Computed values

Within r²SCAN, the (101̄2) surface of Ti₂Be₃Zn (P6₃/mmc) is found to have a surface energy of 2.4 J/m². The (0 1 0) surface of LaTh₂Sb₃Te (Cc) was studied in r²SCAN+rVV10, where its surface energy equals 1.0 J/m². The (1 0 1) surface of LiPtRhO₄ (Imma) was studied in r²SCAN, where its surface energy equals 1.6 J/m². Within r²SCAN, the (10-10) surface of WB4 (P63/mmc) (ending in WB4 over WB4) is found to have a surface energy of 3.0 J/m². Within MS0, the (0 1 0) surface of MgPd₆Ag₅ (Cmmm) (12.0 Å thin film) (remark: doubtful: it includes the strain energy of another functional's geometry) is found to have a surface energy of 1.3 J/m². The (110) surface of rock-salt InP (Fm-3m) was studied in r²SCAN, where its surface energy equals 0.6 J/m². In the lab, InP (F-43m) shows a surface energy of 0.86 J/m² (single crystal, (110) face, indentation bend fracture). The (1 0 1) surface of Mg₁₆Sb₈N₂₃Cl (P1) was studied in r²SCAN (remark: may be polar), where its surface energy equals 1.3 J/m². The (1 1 0) surface of triclinic nickel metavanadate was studied in r²SCAN+U+rVV10, where its surface energy equals 0.8 J/m². The (1 1 0) surface of Ca₃Ni₄In₄ (I4̄3m) (outermost layer a half layer of Ca, subsurface In) was studied in r²SCAN, where its surface energy equals 1.0 J/m². Within HSE, the (1 1 0) surface of half-Heusler NbCoGe (6.0 Å thin film) (remark: doubtful: it includes the strain energy of another functional's geometry) is found to have a surface energy of 2.8 J/m². The (1 1 0) surface of elemental silver (outermost layer a half layer of Ag, subsurface Ag) was studied in r²SCAN, where its surface energy equals 1.1 J/m². In experiments on Ag (Fm-3m), the mean surface energy is 1.12 J/m² (polycrystal). Within r²SCAN, the (2 1 3) surface of chalcopyrite ZnGeSb₂ (remark: may be polar) is found to have a surface energy of 0.7 J/m².